Calculated properties

ZrC8 (space group P6/mmm) by r2SCAN (remark: the magnetic order is undecided) → total spin moment 0.00 μB/formula unit